compound  symmetry  system  theory  remark  binding energy Eb ((Al(In)-Zn(In)) (q = +1) formed from Al(In) (q = 0) + Zn(In) (q = +1), positive if bound) [eV]
bixbyite indium(III) oxide  Ia-3  complex formed by Al substituting for In and Zn substituting for In (AlIn–ZnIn)  r2SCAN meta-GGA  the host may rearrange around Al_In–Zn_In(+1); the host may rearrange around Zn_In(+1)  0.15